DFT results

With DFT (r2SCAN), we obtain for a neutral native Rb interstitial in As2 Cu3 K1 Rb2 [R-3m] (cell size N_atoms = 32) a largest shift of a host atom of 1.516 Å.

Calculations on neutral Cu at an interstitial site in Cl6 Rb1 Tl2 Y1 [R3] (cell size N_atoms = 30) with DFT-PBEsol yield a largest shift of a host atom of 1.562 Å.

With DFT-PBEsol, we obtain for a neutral H interstitial in Li5IrO4 [C2/m] (30-atom cell) a largest shift of a host atom of 0.193 Å.

With DFT (r2SCAN), we obtain for a neutral O interstitial in Pd5Te [Cmmm] (36-atom cell) a largest shift of a host atom of 0.734 Å.

With DFT (r2SCAN), we obtain for neutral H at an interstitial site in F6 Ir1 K2 [P-3m1] (cell size N_atoms = 27) a largest shift of a host atom of 0.368 Å.

Calculations on a neutral Co-on-Br antisite defect in Br2 Co1 H4 O2 [C2/m] (cell size N_atoms = 27) with DFT-PBEsol yield a largest shift of a host atom of 0.125 Å.